Simulation summary

Formula; Symmetry; Case; Functional; Remark; Result
Cu₂BaGeS₄; P3₁21; copper-on-germanium antisite (Cu_Ge), at the allowed chemical potentials that minimize its formation energy; r²SCAN with HSE06 band edges; -; "defect formation energy of the -2 charge state for EF at the valence band edge 3.35 eV; defect formation energy of the -3 charge state for EF at the valence band edge 5.62 eV"
anti-ThCr2Si2-type Gd₂BiO₂(001)/defect chalcopyrite ZnAl₂Te₄(100) interface; -; -; r²SCAN+rVV10 with HSE06 band edges; "this method failed a lab check: a barrier's change between two metals on one substrate; 4f levels left out"; "Schottky barrier Φn 1.80 eV; Schottky barrier Φp 0.400 eV"
magnesium gallium selenide; I4̄2m; -; r²SCAN+rVV10; -; splitting of the top two valence bands 0.00 eV
V₂Mg₂BaO₈; R3̄; absolute temperature 300 K; r2SCAN; -; "phonon thermal conductivity in the a direction inside one 100 nm grain 3.5 W/(m K); lattice contribution to the thermal conductivity along b within one grain of size 100 nm 3.5 W/(m K); lattice contribution to the thermal conductivity along c within one grain of size 100 nm 1.4 W/(m K)"
Ag₄Ti; I4/m; -; r2SCAN; -; density of states at the Fermi level 0.30 per eV per atom
ScTi2NiIr2Al3; Amm2; -; r2SCAN; -; bulk modulus K 166 GPa
NiCr₃S₆O₂₄; R3; -; HSE06; -; computed energy band gap 1.03 eV
L12 TaIr3; Pm-3m; -; r2SCAN; -; "Ta-projected ⟨ωph⟩ 139 cm⁻¹; Ir-projected ⟨ωph⟩ 149 cm⁻¹"
UPaCo₂O₈; I4̄m2; -; r²SCAN+U; -; conduction-band effective mass 3.70 mₑ
CdSiP2; I-42d; at 300 K; r2SCAN; -; "frequency ω at which the normalized cumulative κL reaches 50% 37 cm⁻¹; frequency ω at which the normalized cumulative κL reaches 90% 82 cm⁻¹"
Cr₃CoY₄O₁₂; P1̄; -; r²SCAN+U; -; "RMS atomic displacement (Y, a axis, 298 K) 0.064 Å; rms displacement of Y along the b axis at 298 K 0.060 Å; u_rms,∥c(Y, 298 K) 0.065 Å; RMS atomic displacement (Co, a axis, 298 K) 0.052 Å; rms displacement of Co along the b axis at 298 K 0.052 Å; u_rms,∥c(Co, 298 K) 0.050 Å"
CdNi₄Dy; F4̄3m; -; r2SCAN; -; "avg. Bader vol. (Dy) 14.5 Å³; avg. Bader vol. (Ni) 13.2 Å³; avg. Bader vol. (Cd) 16.8 Å³"
ordered BeSn₀.₅Ge₀.₅As₂; I4̄; -; r²SCAN shifted to the HSE06 gap; -; "computed optical absorption onset relative to Eg 0.72 eV; optical absorption edge at 10 μm⁻¹ (direct transitions only) 2.51 eV; coefficient of direct absorption for 589 nm light 1.7 per μm; ideal solar conversion efficiency of a 0.5 micron thick PV cell without phonon-assisted absorption 14.5 %"
SeF; P1; -; r²SCAN + spin-orbit coupling; -; "magnitude of the valence-band spin splitting 170 meV; magnitude of the conduction-band spin splitting 36 meV; SOC-induced spin-splitting parameter α (conduction band) 0.31 eV Å"
Ba5In2Bi; I4/mcm; -; r2SCAN; -; volume 44.6 Å³/atom
BiSn₄Mg₈; Pm3̄m; -; r2SCAN; -; "tin 5s density of states at the Fermi energy per eV per tin atom 0.028; tin 5p density of states at the Fermi energy per eV per tin atom 0.20; bismuth 6s density of states at the Fermi energy per eV per bismuth atom 0.037; bismuth 6p density of states at the Fermi energy per eV per bismuth atom 0.63"
La₂SI₂; R3̄m; -; r²SCAN+rVV10; -; "La-site Vzz -0.01 ×10²¹ V/m²; S-site Vzz 0.11 ×10²¹ V/m²; EFG asymmetry parameter η at the S site 0.00; S quadrupolar coupling constant CQ (absolute value) 0.184 MHz; frequency of the uppermost S NQR line 0.092 MHz; I-site Vzz 3.13 ×10²¹ V/m²"
Nb₂AuCuS₄; P3̄m1; -; r2SCAN; -; density of states at the Fermi level with spin-orbit coupling 0.01 per eV per atom
RuBaP(101); P4/nmm; 14.9 Å thick layer; r²SCAN+SOC; -; electronic DOS in a window of about ±0.2 eV centered on the Fermi energy 0.609 states/eV per atom
carborundum; I2₁2₁2₁; +1% isotropic strain within the (001) plane; PBEsol; -; lowest optical phonon frequency at Γ (imaginary shown as negative) 221.6 cm⁻¹
2H-CuInO2; P63/mmc; Cr on Cu's site, in the growth that favours it most; r²SCAN with HSE06 band edges; -; ΔHf (EF = E_VBM + Eg/2) 3.36 eV
Hf3TiRu2; P4/mmm; -; r2SCAN; -; "logarithmic volume derivative of the magnetic moment 0.41; bulk modulus 152 GPa"
UH₂I₃; C2/m; -; r²SCAN+rVV10; -; volume 35.8 Å³/atom
Ga₃AgLa₂; P3m1; -; r2SCAN; metallic, and in good metals electrons carry most of the heat; "Pugh's ductility index (B/G) 1.86; P-wave velocity VP 4.06 km/s; shear wave velocity 2.27 km/s; average speed of sound 2.53 km/s; θ_Debye 261 K; minimum lattice thermal conductivity κ_min 0.57 W/(m K)"